Calculated properties

Calculations on 121Sb Mössbauer spectroscopy of Ca₂ZnSb₂ (Cmc2₁, No. 36) with r2SCAN+rVV10 yield a mean IS (vs. InSb) of 1.25 mm/s.
With r2SCAN+rVV10, we obtain for 121Sb Mössbauer spectroscopy of Hf₂Sb₃Te (Cm, No. 8) a mean IS (vs. InSb) of -0.28 mm/s.
Calculations on the 121Sb Mössbauer spectrum of La2Rh4AgSb3 (P-4m2) with r²SCAN yield a mean IS (vs. InSb) of 1.99 mm/s.
With r²SCAN, we obtain for 121Sb Mössbauer spectroscopy of Sb₅(PO₄)₆ (P1, No. 1) a mean IS (vs. InSb) of -2.37 mm/s.
With r2SCAN+rVV10, we obtain for 121Sb Mössbauer spectroscopy of CaY₃Sb₄ (P2/c, No. 13) a mean IS (vs. InSb) of 1.12 mm/s.
With r2SCAN+rVV10, we obtain for 121Sb Mössbauer spectroscopy of Ba₃Ag₂Zn₂Sb₄ (P3̄m1, No. 164) a mean IS (vs. InSb) of 1.16 mm/s.
With r2SCAN+rVV10, we obtain for 121Sb Mössbauer spectroscopy of Sb₂Te₂S (Pnma, No. 62) a mean IS (vs. InSb) of -5.11 mm/s.
With r²SCAN, we obtain for 121Sb Mössbauer spectroscopy of BaIr₂Sb₂ (P2₁/m, No. 11) a mean IS (vs. InSb) of 1.47 mm/s.
Calculations on the 121Sb Mössbauer spectrum of Au2Sb3 (R-3m) with r2SCAN+rVV10 yield a mean IS (vs. InSb) of -2.12 mm/s.
With r²SCAN, we obtain for 121Sb Mössbauer spectroscopy of Zr₁₀WSb₅ (I422, No. 97) a mean IS (vs. InSb) of 2.30 mm/s.